{"compound": "Cs2AlHF4", "space_group": "P4/mmm, #123", "method": "r2SCAN meta-GGA", "E above hull [meV atom⁻¹]": 34, "E_coh [eV/atom]": 4.20, "ρ [g cm⁻³]": 3.71}
{"compound": "Gd2MgGeO6", "space_group": "R-3, #148", "method": "r2SCAN meta-GGA", "E above hull [meV atom⁻¹]": 32, "E_coh [eV/atom]": 6.12, "ρ [g cm⁻³]": 7.59}
{"compound": "potassium vanadium fluoride (K3VF6)", "space_group": "C2/m, #12", "method": "r2SCAN+U", "E above hull [meV atom⁻¹]": 5, "ρ [g cm⁻³]": 2.83}
{"compound": "rubidium scandium neptunium selenide (Rb2Sc2NpSe6)", "space_group": "C2/m, #12", "method": "r2SCAN+rVV10", "E above hull [meV atom⁻¹]": 0.0, "E_coh [eV/atom]": 4.65, "ρ [g cm⁻³]": 4.84, "ΔE_f with SOC [eV/atom]": -1.809}
{"compound": "CmS2Br2", "space_group": "C2/m, #12", "method": "r2SCAN+rVV10", "E above hull [meV atom⁻¹]": 98, "E_coh [eV/atom]": 4.04, "ρ [g cm⁻³]": 4.57, "total magnetic moment [μB per formula unit]": 0.00, "ΔE_f with SOC [eV/atom]": -1.371}
{"compound": "lithium tetrathioantimonate (Li3SbS4)", "space_group": "Pmn2_1, #31", "method": "r2SCAN meta-GGA", "E above hull [meV atom⁻¹]": 0.0, "E_coh [eV/atom]": 3.38, "ρ [g cm⁻³]": 2.56, "ΔE_f with SOC [eV/atom]": -0.992}
{"compound": "Fr2RbScAt6", "space_group": "Fm-3m, #225", "method": "r2SCAN+rVV10", "E above hull [meV atom⁻¹]": 66, "ρ [g cm⁻³]": 5.82, "ΔE_f with SOC [eV/atom]": -1.230}
{"compound": "Pb2SbI", "space_group": "R-3m, #166", "method": "r2SCAN+rVV10", "E above hull [meV atom⁻¹]": 0.0, "E_coh [eV/atom]": 2.94, "ρ [g cm⁻³]": 7.74, "ΔE_f with SOC [eV/atom]": -0.268}